DFT results

Crystal; Space group; Method; Result
ThCu3Al2; Cmmm, no. 65; r2SCAN; "mean Bader charge (Th) 1.63 e; mean Bader charge (Cu) -1.00 e; mean Bader charge (Al) 0.68 e"
Zr4NiGe; I422; r2SCAN; "mean Bader charge (Zr) 0.78 e; mean Bader charge (Ni) -1.41 e; mean Bader charge (Ge) -1.71 e"
Ba5Ga6; Cmmm, no. 65; r2SCAN; "mean Bader charge (Ba) 1.13 e; mean Bader charge (Ga) -0.94 e"
Y2AgAl3; Fmmm, no. 69; r2SCAN; "mean Bader charge (Y) 1.56 e; mean Bader charge (Ag) -1.76 e; mean Bader charge (Al) -0.46 e"
Fe2(SeO3)3·H2O; P21/c, no. 14; r2SCAN+U; "mean Bader charge (Fe) 2.00 e; mean Bader charge (H) 0.63 e; mean Bader charge (Se) 2.13 e; mean Bader charge (O) -1.16 e"
ordered HgBr0.5Cl0.5; I4mm, no. 107; r2SCAN+rVV10; "mean Bader charge (Hg) 0.49 e; mean Bader charge (Br) -0.43 e; mean Bader charge (Cl) -0.55 e"
KMnCrSe3; P21/m, no. 11; r2SCAN; "mean Bader charge (K) 0.82 e; mean Bader charge (Mn) 0.98 e; mean Bader charge (Cr) 1.25 e; mean Bader charge (Se) -1.02 e"
Ni6GaGe; Fm-3m, no. 225; r2SCAN; "mean Bader charge (Ni) -0.11 e; mean Bader charge (Ga) 0.45 e; mean Bader charge (Ge) 0.23 e"
Na2MnSnCl6; R3, no. 146; r2SCAN+U+rVV10; "mean Bader charge (Na) 0.88 e; mean Bader charge (Mn) 1.47 e; mean Bader charge (Sn) 1.35 e; mean Bader charge (Cl) -0.76 e"
MnCo5Al4; P4/mmm; r2SCAN; "mean Bader charge (Mn) 0.48 e; mean Bader charge (Co) -1.70 e; mean Bader charge (Al) 2.00 e"
BaCe2MnN4; Cmcm; r2SCAN; "mean Bader charge (Ba) 1.38 e; mean Bader charge (Ce) 1.96 e; mean Bader charge (Mn) 1.21 e; mean Bader charge (N) -1.63 e"
LiCuPdF6; Pc, no. 7; r2SCAN+U; "mean Bader charge (Li) 0.92 e; mean Bader charge (Cu) 1.46 e; mean Bader charge (Pd) 1.63 e; mean Bader charge (F) -0.67 e"
CrAu14In; Amm2, no. 38; r2SCAN; "mean Bader charge (Cr) 0.95 e; mean Bader charge (Au) -0.12 e; mean Bader charge (In) 0.80 e"
CaPdP; Pmc21, no. 26; r2SCAN; "mean Bader charge (Ca) 1.44 e; mean Bader charge (Pd) -0.53 e; mean Bader charge (P) -0.91 e"
V4Mo2Al3C3; C2/c; r2SCAN; "mean Bader charge (V) 1.06 e; mean Bader charge (Mo) 0.31 e; mean Bader charge (Al) 0.03 e; mean Bader charge (C) -1.65 e"
Fr4Ag3F10; I4/mmm, no. 139; r2SCAN; "mean Bader charge (Fr) 0.94 e; mean Bader charge (Ag) 1.20 e; mean Bader charge (F) -0.74 e"
NbPt2Be; P4/mmm, no. 123; r2SCAN; "mean Bader charge (Nb) 1.16 e; mean Bader charge (Pt) -1.39 e; mean Bader charge (Be) 1.63 e"
Ti4FeRh3; P4/mmm, no. 123; r2SCAN; "mean Bader charge (Ti) 1.38 e; mean Bader charge (Fe) -1.21 e; mean Bader charge (Rh) -1.44 e"
C3H6N2O4; P21/c, no. 14; r2SCAN+rVV10; "mean Bader charge (C) 0.86 e; mean Bader charge (H) 0.13 e; mean Bader charge (O) -0.83 e; mean Bader charge (N) -0.03 e"
NiSiF6·6H2O; R-3, no. 148; r2SCAN+U+rVV10; "mean Bader charge (Ni) 1.43 e; mean Bader charge (H) 0.64 e; mean Bader charge (Si) 3.41 e; mean Bader charge (O) -1.22 e; mean Bader charge (F) -0.86 e"
Cm2BrCl5; Pm; r2SCAN+rVV10; "mean Bader charge (Cm) 2.06 e; mean Bader charge (Br) -0.63 e; mean Bader charge (Cl) -0.70 e"
V2Ir3Pt; Cmmm, no. 65; r2SCAN; "mean Bader charge (V) 1.31 e; mean Bader charge (Ir) -0.68 e; mean Bader charge (Pt) -0.56 e"
RbTl2CrCl6; P21/c, no. 14; r2SCAN+U+rVV10; "mean Bader charge (Rb) 0.86 e; mean Bader charge (Tl) 0.75 e; mean Bader charge (Cr) 1.68 e; mean Bader charge (Cl) -0.68 e"
Ta2Fe3Pt; P63/mmc, no. 194; r2SCAN; "mean Bader charge (Ta) 1.01 e; mean Bader charge (Fe) -0.09 e; mean Bader charge (Pt) -1.73 e"